First-principles data

compound  space group  functional  conventional cell volume [Å³]  number of atoms in the cell
VMoB2  Cc  r²SCAN  310.4  32